First-principles data

formula & space group & system & functional & remark & result & measured \\
\hline
NaLiCd$_{2}$Al$_{2}$F$_{12}$ & I4$_{1}$/acd & - & HSE06 & - & theoretical min. direct gap 7.09 eV & - \\
La12Al7Si & I4/mcm & - & r2SCAN & - & closest Al–Al contact distance 2.76 Å; nearest-neighbour bond length d(La–Si) 3.10 Å; closest La–La contact distance 3.16 Å; nearest-neighbour bond length d(La–Al) 3.21 Å & - \\
α-beryllium sulphate & - & - & r2SCAN & - & largest squared electromechanical coupling factor for thickness-shear vibration 1.0 %; highest transverse thin-film piezoelectric coefficient e$_{31}$,f 0.23 C m⁻²; maximum piezoelectric energy-harvesting figure of merit (FOM) 1.3 GPa & - \\
C$_{16}$H$_{6}$CoN$_{10}$ & P2$_{1}$/c & - & r2SCAN+rVV10 & - & ratio of bulk modulus to shear modulus 1.90; longitudinal elastic wave velocity (v$_{l}$) 4.18 km s⁻¹; transverse elastic wave velocity v$_{t}$ 2.32 km s⁻¹; mean acoustic wave velocity 2.59 km s⁻¹; Debye temperature 333 K; minimum lattice thermal conductivity κ$_{min}$ 0.92 W m⁻¹ K⁻¹ & - \\
K3Os(SO2)(CN)4·H2O & P-1 & (100) surface, ending in half a plane of K over H & r2SCAN+rVV10 & - & tensile surface stress τ averaged over in-plane directions 0.1 N/m & - \\
Hf$_{4}$MoIr$_{3}$ & I4/mmm & (314)-oriented surface & r2SCAN & - & E$_{vac}$ − E$_{F}$ 3.74 eV & - \\
Ga$_{2}$B$_{4}$As$_{3}$Sb$_{3}$ & P3m1 & - & PBEsol+D3 & - & theoretical minimum direct band gap 0.266 eV & - \\
cubic scandium(III) oxide & - & - & r2SCAN shifted to the HSE06 gap & - & RI (long-wavelength limit) 1.98; ε$_{∞}$ 3.91; real part of the complex refractive index at 589 nm 2.01; ν$_{d}$ 41; direct absorption onset at α = 1 μm⁻¹ 6.26 eV; theoretical excess of the optical onset over the energy gap 0.56 eV & refractive index 1.994 (at 589 nm), electronic permittivity 4 (from n squared) \\
cubic cesium tin tribromide & Pm$\bar{3}$m & - & r2SCAN and r2SCAN+rVV10 & - & static dielectric constant 61.2 & - \\
ZrRhSn & P$\bar{6}$2c & single silicon impurity atom & r2SCAN & it replaces Sn; with a chemical potential of -0.77 eV for the replaced atom & solution energy relative to the elemental solute -1.12 eV & - \\
Sc$_{6}$Cu$_{5}$Au & Cmmm & - & r2SCAN & - & ε′(633 nm) -3.0; ε″(633 nm) 7.0 & - \\
cubic InP(110)/cubic CdSe(110) & - & - & r2SCAN+rVV10 & this method missed its lab check & conduction band offset of InP with respect to CdSe 0.46 eV & - \\
hexagonal MgTe(10$\bar{1}$0)/trigonal SrMg$_{2}$N$_{2}$(10$\bar{1}$1) stack & - & - & r2SCAN+rVV10 & - & work of separation per unit area 0.63 J m⁻²; minimum atom–atom distance between film and substrate 2.07 Å; interface dipole Δ 1.67 eV & - \\
SiC(111)A (F$\bar{4}$3m)/cubic GaN(111)B stack, coincidence cell 4 & - & - & r2SCAN+rVV10 & - & work of separation per unit interface area 7.09 J m⁻²; d$_{min}$ across the interface 1.82 Å; interface dipole Δ 1.17 eV & - \\
Rb$_{2}$NaCaF$_{6}$ & Fm$\bar{3}$m & at 6 GPa & PET-OMAD-S (machine-learned potential) & - & lowest ω$_{opt}$(Γ) (< 0 if imaginary) -82.57 cm⁻¹ & - \\
KTa$_{0.25}$Nb$_{0.75}$O$_{3}$–LaGaO$_{3}$ heterointerface, pseudomorphic on SrTiO$_{3}$(001) & - & - & a dielectric-dependent hybrid + spin-orbit coupling & - & valence band offset of KTa$_{0.25}$Nb$_{0.75}$O$_{3}$ with respect to LaGaO$_{3}$ 0.048 eV; theoretical bandgap of KTa$_{0.25}$Nb$_{0.75}$O$_{3}$ 3.118 eV; theoretical bandgap of LaGaO$_{3}$ 5.777 eV & - \\